DFT results

formula & space group & functional & result \\
\hline
tetragonal Zr$_{3}$Ni$_{4}$Bi$_{4}$ & I-42m, no. 121 & r2SCAN meta-GGA & modulus of rigidity 58.2 GPa; Young modulus 147 GPa; Poisson coefficient 0.26; ρ 9.48 g/cm³; bulk modulus (K) 104 GPa; universal anisotropy index A^U 0.04 \\
CrTa2O5N & P21 & r²SCAN+U & modulus of rigidity 113 GPa; Young modulus 291 GPa; Poisson coefficient 0.29; ρ 8.33 g/cm³; bulk modulus (K) 225 GPa; universal anisotropy index A^U 1.3 \\
tetragonal Cs$_{2}$Ir$_{2}$AlAs$_{2}$Se$_{2}$ & P-4m2, no. 115 & r2SCAN meta-GGA & modulus of rigidity 32 GPa; Young modulus 79 GPa \\
PbSn4Te5 & I4/mmm & r²SCAN+rVV10 & modulus of rigidity 31 GPa; Young modulus 75 GPa \\
orthorhombic TiCuGe & Pnma, no. 62 & r2SCAN meta-GGA & modulus of rigidity 64.6 GPa; Young modulus 169 GPa; Poisson coefficient 0.31; ρ 7.09 g/cm³; bulk modulus (K) 148 GPa; universal anisotropy index A^U 0.64 \\
monoclinic La$_{6}$As$_{2}$PTe$_{3}$ & C2/m, no. 12 & r²SCAN+rVV10 & modulus of rigidity 37.2 GPa; Young modulus 94.1 GPa; Poisson coefficient 0.26; ρ 6.20 g/cm³; bulk modulus (K) 66.7 GPa; universal anisotropy index A^U 1.6 \\
ilmenite-type MnGeO3 & R-3 & r²SCAN+U & modulus of rigidity 70 GPa; Young modulus 186 GPa \\
quadruple perovskite DyCu3Fe4O12 & Im-3 & r²SCAN+U & modulus of rigidity 103 GPa; Young modulus 265 GPa; Poisson coefficient 0.29; ρ 6.40 g/cm³; bulk modulus (K) 212 GPa; universal anisotropy index A^U 0.00 \\